DFT results

* AlW2 in P-3m1, no. 164, (11-20) facet: DFT-r2SCAN molecular N2 adsorption energy (DFT, r2SCAN) -1.39 eV